Calculated properties

largely disordered Pd3La on amorphous ZrO2 with 2 O/nm² between them; r²SCAN with HSE06 band edges (remark: a learned potential made the glass; doubtful); p-type SBH: 3.897 eV
Bi2Ru2O7 (Fd-3m); SCAN; mass per unit volume: 8.83 g/cm3; DOS at the Fermi level: 0.24 per eV per atom
orthorhombic NaGaBr₄ (Pnma), (011) surface, top layer Br, then Br and Br, from the bulk band edges; r²SCAN+rVV10; surface electron affinity (EA): 3.3 eV
Sc4RuIn3 (P4/mmm); r2SCAN; average Sc Bader charge: 1.37 e; average Ru Bader charge: -1.93 e; average In Bader charge: -1.19 e
Hf2GaN (R3m), (11-20) surface, 4.8 Å film; r²SCAN+D3(BJ)-ATM (remark: doubtful: it includes the strain energy of another functional's geometry); surface energy γ: 2.2 J/m2
monoclinic Sc₈C₄N (C2/m); r2SCAN; maximum atomic magnetic moment μ_max: 0.04 Bohr magnetons; μ_0M_s: 0.06 T; modulus of the electron spin polarization P(E_F): 50 %
cubic MgZn₇Se₈ (F-43m), (210) surface; r2SCAN; surface energy γ: 0.7 J/m2
rhombohedral Bi₂TeS₂ (R3m); r2SCAN; mass per unit volume: 6.76 g/cm3; formation energy with respect to competing phases: 19 meV atom⁻¹; cohesive energy per atom: 2.91 eV/atom
tetragonal Mg₃Cu₂In (P4/mmm); r²SCAN+SOC; electronic density of states near the Fermi level (within about 0.2 eV): 0.286 states/eV per atom
rhombohedral MgMnPt₄Al₂ (R-3m); r2SCAN; width of the photon-energy range with hyperbolic dispersion: 0.00 eV; absorptive part ε_2 of the interband dielectric function averaged from 800 to 2500 nm: 18
rhombohedral Ba₃Co₂O₈ (R-3m); r²SCAN+U; effective mass of holes in the a–b plane: 4.2 m₀; c-axis hole effective mass: 15 m₀
tetragonal Ag₂AlGaSe₄ (I-4); PBEsol; optical extinction coefficient at a wavelength of 193 nm: 2.039
monoclinic AgGaTeS (Cc), electrons; r²SCAN + spin-orbit coupling; maximum PF/τ at 900 K with a Seebeck coefficient of at least 100 μV/K in magnitude: 6.8 ×10¹⁰ W/(m K² s)
trigonal Mg₂Al₂Te₂Se₃ (P-3m1), electrons; r²SCAN + spin-orbit coupling; thermopower at 300 K for a doping level of 1e+18 cm⁻³: -498 uV/K; thermopower at 300 K for a doping level of 1e+19 cm⁻³: -304 uV/K; thermopower at 300 K for a doping level of 1e+20 cm⁻³: -138 uV/K; thermopower at 300 K for a doping level of 1e+21 cm⁻³: -36 uV/K
monoclinic GdBiO₄ (C2/c); r2SCAN; T_CW: -4.8 K
orthorhombic Cs₂PbTe₃ (Pnma); HSE06; calculated bandgap energy: 0.7 eV